DFT results

| Compound | Symmetry | System | Method | Remark | Result |
|---|---|---|---|---|---|
| YWN3 | Ama2 | - | r2SCAN meta-GGA | - | stiffness coefficient c11 325 GPa; stiffness coefficient c12 113 GPa; stiffness coefficient c13 86.5 GPa; stiffness coefficient c22 203 GPa; stiffness coefficient c23 72.0 GPa; stiffness coefficient c33 182 GPa |
| Pd5S2 | C2/c | (110) surface, S-terminated, with Pd beneath | r2SCAN meta-GGA | - | S surface-atom displacement along the outward normal, referenced to the slab center -0.06 Å |
| PbBAsO5 | P31 | at 300 K | r2SCAN meta-GGA | - | median heat-carrier speed in the least thermally conductive direction 1.3 km s⁻¹ |
| Mn4C | Pm-3m | - | r2SCAN meta-GGA | - | minimum manganese–carbon bond distance d_min 2.00 Å; nearest-neighbour spacing d(Mn–Mn) 2.83 Å |
| YCoSi3 | I4mm | - | r2SCAN meta-GGA | - | bulk modulus B 132 GPa |
| cristobalite-type BPO4 | I-4 | - | G0W0 with the Bethe-Salpeter equation (from r2SCAN) | estimated for the indirect exciton, with the direct one at 10.37 eV | calculated G0W0+BSE optical gap 10.02 eV |
| Ag3SF | R3 | - | r2SCAN meta-GGA | doubtful | low-frequency dielectric constant 12.1 |
| MgMnTe2 | I-42d | - | r2SCAN meta-GGA | - | volume 32.6 Å³ per atom |